{"formula": "Cs2PdSe2", "sg": "No. 71", "xc": "r2SCAN meta-GGA", "unit cell volume (10 atoms) [Å³]": 327.7}
{"formula": "rock-salt YSb", "xc": "r2SCAN+D3", "unit cell volume [Å³]": 235.4, "number of formula units Z": 4}
{"formula": "Sr2CePuN4", "sg": "P2/m", "xc": "r2SCAN meta-GGA", "unit cell volume [Å³]": 134.7, "number of formula units Z": 1}
{"formula": "Ca2MgRh3As4", "sg": "No. 115", "xc": "r2SCAN meta-GGA", "unit cell volume [Å³]": 187.7, "number of atoms in the cell": 10}
{"formula": "Ir2AgCuAl6", "sg": "P3m1", "xc": "MACE-MPA-0 (machine-learned potential)", "unit cell volume (10 atoms) [Å³]": 160.3}
{"formula": "HfMo2O8", "sg": "No. 164", "xc": "r2SCAN meta-GGA", "unit cell volume [Å³]": 182.4, "number of formula units Z": 1}
{"formula": "TiMo3", "sg": "No. 11", "xc": "r2SCAN meta-GGA", "unit cell volume (8 atoms) [Å³]": 125.3}
{"formula": "BeSiAs2", "sg": "No. 38", "xc": "DFT (PBEsol)", "unit cell volume (Z = 8) [Å³]": 603.1}
{"formula": "Sr2HfSnO6", "sg": "No. 123", "xc": "DFT (PBE)", "unit cell volume [Å³]": 140.4, "number of atoms in the cell": 10}
{"formula": "CdInBiTe", "sg": "R3m", "xc": "DFT-LDA", "unit cell volume (hexagonal axes) [Å³]": 414.5, "number of formula units Z": 3}
{"formula": "Ca3Al2As4", "sg": "No. 15", "xc": "HSE06 hybrid DFT", "unit cell volume [Å³]": 873.8, "number of formula units Z": 4}
{"formula": "Hg2AlGa3Se4", "sg": "Cm", "xc": "r2SCAN meta-GGA", "unit cell volume [Å³]": 555.2, "number of formula units Z": 2}
{"formula": "HfTiO4", "sg": "R-3m", "xc": "CHGNet 0.3.0 (machine-learned potential)", "unit cell volume (hexagonal axes, 18 atoms) [Å³]": 183.5}
{"formula": "BAl2N2As", "sg": "No. 119", "xc": "PET-OMAD-S (machine-learned potential)", "unit cell volume [Å³]": 141.0, "number of formula units Z": 2, "volume per atom [Å³]": 11.75}
{"formula": "CdZnS2", "sg": "No. 160", "xc": "DFT (PBEsol)", "unit cell volume (hexagonal axes) [Å³]": 263.1, "number of formula units Z": 3}
{"formula": "CdBe3Se3Te", "sg": "No. 160", "xc": "HSE06 hybrid DFT", "unit cell volume (hexagonal axes) [Å³]": 507.2, "number of formula units Z": 3}